Calculations on ScVCu4Zn2 (P4/mmm, tetragonal) with r2SCAN yield an elastic constant (C11) of 231 GPa, an elastic constant (C12) of 30.0 GPa, an elastic constant (C13) of 105 GPa, an elastic constant (C33) of 167 GPa, an elastic constant (C44) of 86.3 GPa and an elastic constant (C66) of 16.8 GPa.